First-principles data

Ni3In7 with Sb on 7 of 14 In sites by r²SCAN (remark: it fails the test of stability) => volumetric change from elements to compound -13.29 %, ΔHf -0.0393 eV/atom, energy above the convex hull of competing phases 0.2041 eV/atom
AuGa₂ with Ni substituted for 1 of the 7 Au atoms by r²SCAN => volumetric change from elements to compound -0.298 %, ΔHf -0.241 eV/atom, energy above the convex hull of competing phases 0.0021 eV/atom
Cu₃Sn with 12/30 substitution of Cu atoms by Au and 1/10 substitution of Sn atoms by Ga by r²SCAN (remark: it fails the test of stability) => volumetric change from elements to compound -6.19 %, ΔHf -0.0324 eV/atom, energy above the convex hull of competing phases 0.0764 eV/atom
Au2Al by r²SCAN => volumetric change from elements to compound -3.06 %, ΔHf -92.1 kJ/mol, energy above the convex hull of competing phases -3.0 kJ/mol, Young modulus 103 GPa, bulk elastic modulus 137 GPa, polycrystalline shear modulus 37 GPa
Cu₉In₄ with Pd substituted for 11 of the 36 Cu atoms by r²SCAN (remark: it fails the test of stability) => volumetric change from elements to compound -9.36 %, ΔHf -0.220 eV/atom, energy above the convex hull of competing phases 0.073 eV/atom
CuGa2 with Fe on 1 of 7 Cu sites and Sb on 1 of 14 Ga sites by r²SCAN (remark: it fails the test of stability) => volumetric change from elements to compound -8.92 %, ΔHf -0.0464 eV/atom, energy above the convex hull of competing phases 0.057 eV/atom
Pt2Al by r²SCAN => volumetric change from elements to compound -5.70 %, ΔHf -262.2 kJ/mol, energy above the convex hull of competing phases -6.0 kJ/mol, Young modulus 248 GPa, bulk elastic modulus 226 GPa, polycrystalline shear modulus 94 GPa
Ni₂In₃ with 4/8 substitution of Ni atoms by Ag and 6/12 substitution of In atoms by Zn by r²SCAN => volumetric change from elements to compound -2.28 %, ΔHf -0.112 eV/atom, energy above the convex hull of competing phases 0.045 eV/atom
Ag₂Ga with 9/18 substitution of Ag atoms by Zn and 3/9 substitution of Ga atoms by Bi by r²SCAN (remark: it fails the test of stability) => volumetric change from elements to compound -0.152 %, ΔHf 0.0912 eV/atom, energy above the convex hull of competing phases 0.11 eV/atom
PdSn₂ with In substituted for 2 of the 16 Sn atoms by r²SCAN => volumetric change from elements to compound -6.96 %, ΔHf -0.440 eV/atom, energy above the convex hull of competing phases -0.011 eV/atom
AuSn with Pb substituted for 5 of the 10 Sn atoms by r²SCAN => volumetric change from elements to compound 3.21 %, ΔHf -0.1502 eV/atom, energy above the convex hull of competing phases -0.0179 eV/atom
Pd₂Al by r²SCAN => volumetric change from elements to compound -5.98 %, ΔHf -242.58 kJ/mol, energy above the convex hull of competing phases -15.63 kJ/mol, Young modulus 155.900 GPa, bulk elastic modulus 174.0 GPa, polycrystalline shear modulus 57.7 GPa
PdIn by r²SCAN => volumetric change from elements to compound -15.4 %, ΔHf -110.6 kJ/mol, energy above the convex hull of competing phases 0.132 kJ/mol, Young modulus 91.4 GPa, bulk elastic modulus 134 GPa, polycrystalline shear modulus 33 GPa
Ag2Ga by r²SCAN => volumetric change from elements to compound -6.49 %, ΔHf -3.12 kJ/mol, energy above the convex hull of competing phases -3.0 kJ/mol
Pd₂Zn by r²SCAN => volumetric change from elements to compound -2.96 %, ΔHf -141.6 kJ/mol, energy above the convex hull of competing phases -25.2 kJ/mol, Young modulus 145 GPa, bulk elastic modulus 165 GPa, polycrystalline shear modulus 54 GPa
CuAl₂ with 4/8 substitution of Cu atoms by Zn and 2/16 substitution of Al atoms by Sb by r²SCAN (remark: it fails the test of stability) => volumetric change from elements to compound -0.573 %, ΔHf 0.0263 eV/atom, energy above the convex hull of competing phases 0.16 eV/atom